{"formula": "Rb2AuF", "sg": "R-3m", "xc": "SevenNet-0+D3(BJ) (machine-learned potential)", "conventional cell volume (hexagonal axes, 12 atoms) [Å³]": 379.3}
{"formula": "CaAg2Ga3", "sg": "P6/mmm", "xc": "r²SCAN", "volume of the unit cell (Z = 1) [Å³]": 114.9}
{"formula": "Na5TlIn2Ga2", "sg": "I-4", "xc": "r²SCAN", "volume of the unit cell [Å³]": 952.4, "number of atoms in the cell": 40, "volume per atom [Å³]": 23.81}
{"formula": "Mn2FeSbO6", "sg": "R3", "xc": "GGA-PBE", "unit cell volume (hexagonal axes, Z = 3) [Å³]": 342.6}
{"formula": "Na2BiNbO6", "sg": "R3", "xc": "r²SCAN", "unit cell volume (hexagonal axes, 30 atoms) [Å³]": 408.3}
{"formula": "full-Heusler TiCo2Sn", "xc": "GGA-PBEsol", "unit-cell volume [Å³]": 216.7, "number of formula units Z": 4}
{"formula": "BaCaNI", "sg": "Pmm2", "xc": "GGA-PBE", "cell volume (4 atoms) [Å³]": 140.6}
{"formula": "A15 Cr3Ru", "sg": "Pm-3n", "xc": "PET-OMat-S (machine-learned potential)", "cell volume (8 atoms) [Å³]": 98.96, "volume per atom [Å³]": 12.37}
{"formula": "Sc2Os", "sg": "I4/mmm", "xc": "r²SCAN", "cell volume (Z = 2) [Å³]": 121.3, "volume per atom [Å³]": 20.21}
{"formula": "ordered Na0.5Li0.5Ge", "sg": "C2/c", "xc": "PET-OMat-S (machine-learned potential)", "conventional cell volume [Å³]": 425.6, "number of atoms in the cell": 16, "volume per atom [Å³]": 26.60}
{"formula": "NaLi2Sc3N3Cl3", "sg": "Cm", "xc": "GGA-PBEsol", "volume of the conventional unit cell [Å³]": 352.0, "number of formula units Z": 2, "volume per atom [Å³]": 14.67}
{"formula": "Fe7Co2", "sg": "P-3m1", "xc": "r2SCAN+rVV10", "unit cell volume (Z = 1) [Å³]": 102.1, "volume per atom [Å³]": 11.34}
{"formula": "CdSiN2", "sg": "I-42d", "xc": "r²SCAN", "cell volume V (Z = 4) [Å³]": 189.1}
{"formula": "Sr3Zn3Ga2", "sg": "Cmcm", "xc": "r²SCAN", "unit cell volume (32 atoms) [Å³]": 813.1}
{"formula": "Mg2CdZn3O6", "sg": "P3m1", "xc": "r²SCAN", "unit-cell volume [Å³]": 121.3, "number of atoms in the cell": 12}
{"formula": "Mg2VWO6", "sg": "P1", "xc": "r2SCAN+U", "conventional cell volume (Z = 1) [Å³]": 105.1, "volume per atom [Å³]": 10.51}
{"formula": "LuAlB2O6", "sg": "R-3", "xc": "r²SCAN", "unit cell volume (hexagonal axes, 30 atoms) [Å³]": 285.1, "volume per atom [Å³]": 9.504}
{"formula": "NiGaSi", "sg": "F-43m", "xc": "r²SCAN", "cell volume V (12 atoms) [Å³]": 166.1, "volume per atom [Å³]": 13.84}
{"formula": "YSi", "sg": "P21/m", "xc": "PET-MAD-S 1.6 (machine-learned potential)", "unit-cell volume [Å³]": 86.98, "number of formula units Z": 2, "volume per atom [Å³]": 21.75}
{"formula": "CdFeS2", "sg": "P-4m2", "xc": "r²SCAN", "cell volume V (Z = 1) [Å³]": 89.24}
{"formula": "Mn2CuBe6", "sg": "P-3m1", "xc": "r²SCAN", "volume of the unit cell [Å³]": 167.9, "number of formula units Z": 2}
{"formula": "Ta6O", "sg": "C2/m", "xc": "PET-MAD-S 1.6 (machine-learned potential)", "volume of the unit cell [Å³]": 456.4, "number of atoms in the cell": 28}
{"formula": "Mg2Hf3Ta2N8H2", "sg": "Fmmm", "xc": "r²SCAN", "volume of the unit cell (68 atoms) [Å³]": 690.2, "volume per atom [Å³]": 10.15}
{"formula": "Ba2PdMoTe4", "sg": "P-1", "xc": "r²SCAN", "cell volume (48 atoms) [Å³]": 1648, "volume per atom [Å³]": 34.34}